With r2SCAN+rVV10 with HSE06 band edges, we obtain for Li on Zn's site in Ba2ZnSb2 in Ibam (in the growth that favours it most) an energy of formation for net charge 0 with the electron chemical potential at the VBM of 0.33 eV and an energy of formation for net charge -1 with the electron chemical potential at the VBM of 0.35 eV. With r2SCAN with HSE06 band edges, we obtain for N on O's site in Pr4Ga2O9 in P21/c (site 4e at 0.07 0.75 0.89, in the growth that favours it most) an energy of formation for net charge +3 with the electron chemical potential at the VBM of -1.87 eV, an energy of formation for net charge 0 with the electron chemical potential at the VBM of 2.62 eV and an energy of formation for net charge -1 with the electron chemical potential at the VBM of 4.72 eV. With r2SCAN+rVV10 with HSE06 band edges, we obtain for an aluminum-on-copper antisite (Al_Cu) in CuCdAlTe₃ in Cm, no. 8 (growth conditions giving the lowest defect formation energy) an energy of formation for net charge +2 with the electron chemical potential at the VBM of 0.23 eV, an energy of formation for net charge 0 with the electron chemical potential at the VBM of 2.42 eV, an energy of formation for net charge -1 with the electron chemical potential at the VBM of 4.49 eV and an energy of formation for net charge -2 with the electron chemical potential at the VBM of 5.93 eV. Calculations on tantalum substituting for zirconium (Ta_Zr) in orthorhombic-I ZrO₂ (growth conditions giving the lowest defect formation energy) with r2SCAN with HSE06 band edges yield an energy of formation for net charge +1 with the electron chemical potential at the VBM of -3.83 eV and an energy of formation for net charge -1 with the electron chemical potential at the VBM of 5.86 eV. Calculations on Ta on Zn's site in ZnTe in F-43m (in the growth that favours it most) with r2SCAN+rVV10 with HSE06 band edges yield an energy of formation for net charge +3 with the electron chemical potential at the VBM of 1.33 eV, an energy of formation for net charge +2 with the electron chemical potential at the VBM of 1.27 eV, an energy of formation for net charge +1 with the electron chemical potential at the VBM of 1.49 eV, an energy of formation for net charge 0 with the electron chemical potential at the VBM of 3.14 eV and an energy of formation for net charge -1 with the electron chemical potential at the VBM of 5.50 eV. Calculations on S vacancy in Cu2In2TeS3 in C2 (site 4c at 0.25 0.73 0.73, in the growth that favours it most) with r2SCAN with HSE06 band edges yield an energy of formation for net charge 0 with the electron chemical potential at the VBM of 1.01 eV, an energy of formation for net charge -1 with the electron chemical potential at the VBM of 2.50 eV and an energy of formation for net charge -2 with the electron chemical potential at the VBM of 4.02 eV. Calculations on silicon substituting for gallium (Si_Ga) in OsGa₃ in P4₂/mnm, no. 136 (lattice site 8j, frac. coords. 0.35 0.35 0.27, grown under conditions where the defect forms most readily) with r2SCAN with HSE06 band edges yield an energy of formation for net charge +1 with the electron chemical potential at the VBM of -0.29 eV and an energy of formation for net charge 0 with the electron chemical potential at the VBM of 0.84 eV. Calculations on interstitial H in TlDySe2 in R-3m (in the growth that favours it most) with r2SCAN+rVV10 with HSE06 band edges yield an energy of formation for net charge +1 with the electron chemical potential at the VBM of 1.74 eV and an energy of formation for net charge -1 with the electron chemical potential at the VBM of 2.25 eV. Calculations on zirconium substituting for scandium (Zr_Sc) in ScAlO₃ perovskite (growth conditions giving the lowest defect formation energy) with r2SCAN with HSE06 band edges (remark: further charges may be stable) yield an energy of formation for net charge +1 with the electron chemical potential at the VBM of -4.16 eV, an energy of formation for net charge 0 with the electron chemical potential at the VBM of 1.45 eV and an energy of formation for net charge -1 with the electron chemical potential at the VBM of 8.87 eV. Calculations on carbon substituting for bismuth (C_Bi) in CaMg₂Bi₂ in P3̄m1, no. 164 (growth conditions giving the lowest defect formation energy) with r2SCAN+rVV10 with HSE06 band edges yield an energy of formation for net charge 0 with the electron chemical potential at the VBM of 2.61 eV and an energy of formation for net charge -1 with the electron chemical potential at the VBM of 2.62 eV. With r2SCAN with HSE06 band edges, we obtain for an interstitial hydrogen atom (Hᵢ) in monoclinic AlNbO₄ (growth conditions giving the lowest defect formation energy) an energy of formation for net charge +1 with the electron chemical potential at the VBM of -2.60 eV, an energy of formation for net charge 0 with the electron chemical potential at the VBM of 1.08 eV and an energy of formation for net charge -1 with the electron chemical potential at the VBM of 5.51 eV. With r2SCAN with HSE06 band edges, we obtain for an interstitial hydrogen atom (Hᵢ) in YCuW₂O₈ in P1̄, no. 2 (growth conditions giving the lowest defect formation energy) an energy of formation for net charge +1 with the electron chemical potential at the VBM of -0.07 eV, an energy of formation for net charge 0 with the electron chemical potential at the VBM of 1.47 eV and an energy of formation for net charge -1 with the electron chemical potential at the VBM of 3.17 eV. With r2SCAN with HSE06 band edges, we obtain for an interstitial hydrogen atom (Hᵢ) in FeSbSe in P2₁/c, no. 14 (growth conditions giving the lowest defect formation energy) an energy of formation for net charge +1 with the electron chemical potential at the VBM of 0.63 eV and an energy of formation for net charge 0 with the electron chemical potential at the VBM of 1.53 eV. With r2SCAN+rVV10 with HSE06 band edges, we obtain for interstitial Al in GaAlTe3 in Cc (in the growth that favours it most) (remark: further charges may be stable) an energy of formation for net charge +3 with the electron chemical potential at the VBM of 0.34 eV, an energy of formation for net charge 0 with the electron chemical potential at the VBM of 3.20 eV and an energy of formation for net charge -1 with the electron chemical potential at the VBM of 4.11 eV. Calculations on an oxygen vacancy (V_O) in scheelite-type HfGeO₄ (growth conditions giving the lowest defect formation energy) with r2SCAN with HSE06 band edges (remark: further charges may be stable) yield an energy of formation for net charge +2 with the electron chemical potential at the VBM of -3.97 eV, an energy of formation for net charge +1 with the electron chemical potential at the VBM of -0.82 eV and an energy of formation for net charge 0 with the electron chemical potential at the VBM of 1.60 eV. Calculations on strontium substituting for silver (Sr_Ag) in Ag₄P₂S₇ in C2/c, no. 15 (Wyckoff position 8f (0.04, 0.22, 0.05), at the chemical potential limit most favorable to the defect) with r2SCAN with HSE06 band edges yield an energy of formation for net charge +1 with the electron chemical potential at the VBM of 0.21 eV, an energy of formation for net charge 0 with the electron chemical potential at the VBM of 2.05 eV and an energy of formation for net charge -1 with the electron chemical potential at the VBM of 3.52 eV. Calculations on an interstitial hydrogen atom (Hᵢ) in tetradymite-type Sb₂Te₂Se (growth conditions giving the lowest defect formation energy) with r2SCAN+rVV10 with HSE06 band edges yield an energy of formation for net charge +1 with the electron chemical potential at the VBM of 1.56 eV, an energy of formation for net charge 0 with the electron chemical potential at the VBM of 1.91 eV and an energy of formation for net charge -1 with the electron chemical potential at the VBM of 2.33 eV. With r2SCAN with HSE06 band edges, we obtain for zinc substituting for scandium (Zn_Sc) in spinel MgSc₂Se₄ in Fd3̄m, no. 227 (growth conditions giving the lowest defect formation energy) (remark: further charges may be stable) an energy of formation for net charge 0 with the electron chemical potential at the VBM of 1.64 eV and an energy of formation for net charge -1 with the electron chemical potential at the VBM of 2.03 eV. Calculations on a silicon vacancy (V_Si) in orthorhombic Bi₂SiO₅ in Cmc2₁, no. 36 (growth conditions giving the lowest defect formation energy) with r2SCAN with HSE06 band edges yield an energy of formation for net charge +4 with the electron chemical potential at the VBM of 1.24 eV, an energy of formation for net charge +3 with the electron chemical potential at the VBM of 1.51 eV, an energy of formation for net charge 0 with the electron chemical potential at the VBM of 3.74 eV, an energy of formation for net charge -1 with the electron chemical potential at the VBM of 5.63 eV, an energy of formation for net charge -3 with the electron chemical potential at the VBM of 9.92 eV and an energy of formation for net charge -4 with the electron chemical potential at the VBM of 11.42 eV. With r2SCAN with HSE06 band edges, we obtain for an indium vacancy (V_In) in Ba₈In₈O₁₉ in Cm, no. 8 (2a site (0.75, 0, 0.33), most favorable growth conditions for the defect) (remark: further charges may be stable) an energy of formation for net charge +1 with the electron chemical potential at the VBM of 3.64 eV, an energy of formation for net charge 0 with the electron chemical potential at the VBM of 4.32 eV, an energy of formation for net charge -1 with the electron chemical potential at the VBM of 5.26 eV, an energy of formation for net charge -2 with the electron chemical potential at the VBM of 6.94 eV and an energy of formation for net charge -3 with the electron chemical potential at the VBM of 8.99 eV. With r2SCAN with HSE06 band edges, we obtain for an oxygen vacancy (V_O) in RbNbO₃ in P4mm, no. 99 (Wyckoff 2c, x = 0.5, y = 0, z = 0.6, in the chemical potential limit that most favors the defect) (remark: further charges may be stable) an energy of formation for net charge +2 with the electron chemical potential at the VBM of -4.35 eV and an energy of formation for net charge +1 with the electron chemical potential at the VBM of -1.53 eV. Calculations on an indium vacancy (V_In) in ordered In₀.₅Al₀.₅P in P4̄m2, no. 115 (growth conditions giving the lowest defect formation energy) with r2SCAN with HSE06 band edges yield an energy of formation for net charge -3 with the electron chemical potential at the VBM of 7.08 eV. With r2SCAN with HSE06 band edges, we obtain for nitrogen substituting for sulfur (N_S) in ordered Cd₀.₈Zn₀.₂S in R3m, no. 160 (3a site (0, 0, 0.65), most favorable growth conditions for the defect) an energy of formation for net charge +3 with the electron chemical potential at the VBM of 3.28 eV, an energy of formation for net charge +2 with the electron chemical potential at the VBM of 2.94 eV, an energy of formation for net charge 0 with the electron chemical potential at the VBM of 3.29 eV and an energy of formation for net charge -1 with the electron chemical potential at the VBM of 4.02 eV. Calculations on terbium substituting for bismuth (Tb_Bi) in TlBiS₂ in R3̄m, no. 166 (growth conditions giving the lowest defect formation energy) with r2SCAN+rVV10 with HSE06 band edges yield an energy of formation for net charge 0 with the electron chemical potential at the VBM of -0.01 eV. With r2SCAN+rVV10 with HSE06 band edges, we obtain for lithium substituting for magnesium (Li_Mg) in ordered Mg₀.₅Zn₀.₅Se in Pmn2₁, no. 31 (growth conditions giving the lowest defect formation energy) (remark: further charges may be stable) an energy of formation for net charge 0 with the electron chemical potential at the VBM of 1.01 eV and an energy of formation for net charge -1 with the electron chemical potential at the VBM of 1.58 eV. Calculations on Sb on Ge's site in Ge(TeO3)2 in P21/c (in the growth that favours it most) with r2SCAN with HSE06 band edges yield an energy of formation for net charge +1 with the electron chemical potential at the VBM of -2.68 eV, an energy of formation for net charge 0 with the electron chemical potential at the VBM of 1.71 eV and an energy of formation for net charge -1 with the electron chemical potential at the VBM of 5.25 eV. With r2SCAN with HSE06 band edges, we obtain for Mg vacancy in BaMg3TiN4 in Cm (site 2a at 0.37 0 0.19, in the growth that favours it most) (remark: further charges may be stable) an energy of formation for net charge +4 with the electron chemical potential at the VBM of 1.36 eV, an energy of formation for net charge +3 with the electron chemical potential at the VBM of 2.28 eV, an energy of formation for net charge +1 with the electron chemical potential at the VBM of 4.41 eV and an energy of formation for net charge -1 with the electron chemical potential at the VBM of 5.54 eV. With r2SCAN+rVV10 with HSE06 band edges, we obtain for Sb on Sn's site in MgGa2SnAs4 in I-42m (in the growth that favours it most) an energy of formation for net charge +1 with the electron chemical potential at the VBM of 0.06 eV, an energy of formation for net charge 0 with the electron chemical potential at the VBM of 1.20 eV and an energy of formation for net charge -1 with the electron chemical potential at the VBM of 2.68 eV. With r2SCAN with HSE06 band edges, we obtain for nitrogen substituting for oxygen (N_O) in RbZn₄(BO₃)₃ in P2/c, no. 13 (Wyckoff site 4g, x = 0.27, y = 0.3, z = 0.04, growth conditions minimizing the defect's E_form) an energy of formation for net charge +1 with the electron chemical potential at the VBM of 1.64 eV, an energy of formation for net charge 0 with the electron chemical potential at the VBM of 2.42 eV and an energy of formation for net charge -1 with the electron chemical potential at the VBM of 4.67 eV. With r2SCAN+rVV10 with HSE06 band edges, we obtain for Br on Se's site in PdSe2 in P21/c (in the growth that favours it most) (remark: further charges may be stable) an energy of formation for net charge 0 with the electron chemical potential at the VBM of 1.57 eV and an energy of formation for net charge -1 with the electron chemical potential at the VBM of 2.33 eV. With r2SCAN with HSE06 band edges, we obtain for interstitial O in RbLaW2O8 in C2/m (in the growth that favours it most) an energy of formation for net charge +2 with the electron chemical potential at the VBM of 0.60 eV, an energy of formation for net charge +1 with the electron chemical potential at the VBM of 1.03 eV, an energy of formation for net charge 0 with the electron chemical potential at the VBM of 2.32 eV, an energy of formation for net charge -1 with the electron chemical potential at the VBM of 5.38 eV and an energy of formation for net charge -2 with the electron chemical potential at the VBM of 8.22 eV. Calculations on an aluminum-on-copper antisite (Al_Cu) in CuHg₂AlSe₄ in I4̄, no. 82 (growth conditions giving the lowest defect formation energy) with r2SCAN+rVV10 with HSE06 band edges (remark: further charges may be stable) yield an energy of formation for net charge +2 with the electron chemical potential at the VBM of -0.76 eV, an energy of formation for net charge +1 with the electron chemical potential at the VBM of 0.10 eV and an energy of formation for net charge 0 with the electron chemical potential at the VBM of 0.97 eV.